Formula, Space group, Method, Result
YPt2Al9, #141, r2SCAN, average net Bader charge per Y atom 1.60 e; average net Bader charge per Pt atom -4.35 e; average net Bader charge per Al atom 0.79 e
Sc4Rh2PdIn, #166, r2SCAN, average net Bader charge per Sc atom 1.56 e; average net Bader charge per Rh atom -1.84 e; average net Bader charge per Pd atom -1.56 e; average net Bader charge per In atom -0.99 e
CsV3O8, #11, r2SCAN, average net Bader charge per Cs atom 0.93 e; average net Bader charge per V atom 2.29 e; average net Bader charge per O atom -0.98 e
Y12Ni6Pt, #204, r2SCAN, average net Bader charge per Y atom 1.25 e; average net Bader charge per Ni atom -1.79 e; average net Bader charge per Pt atom -2.91 e
TaNiCu2, Pmmn, r2SCAN, average net Bader charge per Ta atom 1.31 e; average net Bader charge per Ni atom -0.60 e; average net Bader charge per Cu atom -0.36 e
Ti9Cr4Ni, #194, r2SCAN, average net Bader charge per Ti atom 0.81 e; average net Bader charge per Cr atom -1.22 e; average net Bader charge per Ni atom -2.40 e
Ti2Ru5GeB2, #127, r2SCAN, average net Bader charge per Ti atom 1.54 e; average net Bader charge per Ru atom -0.54 e; average net Bader charge per Ge atom 0.17 e; average net Bader charge per B atom -0.27 e
Sc5In2Bi, I4/mcm, r2SCAN, average net Bader charge per Sc atom 1.25 e; average net Bader charge per In atom -1.99 e; average net Bader charge per Bi atom -1.97 e